Formula	Symmetry	Functional	Remark	Result
Cd2 F5 K1	Immm, #71	DFT (r2SCAN)	-	electron effective mass 0.49 m_e
Na2DyHoTe4	P2/m	r2SCAN+rVV10 shifted to the HSE06 gap	4f levels left out	calculated onset above band gap 1.09 eV; onset of direct absorption at 10 per μm 2.94 eV; direct absorption at 589 nm 0.00 per μm; efficiency of an ideal solar cell 0.5 μm thick by direct absorption 3.6 %
Cd4Cu	I4/mmm	PET-OMat-S (machine-learned potential)	-	lowest optical phonon at the zone centre (negative if imaginary) 34.79 cm⁻¹
Cl8 H2 Pt1 Sr1	P-1, #2	hybrid DFT (HSE06)	-	calculated band gap 3.05 eV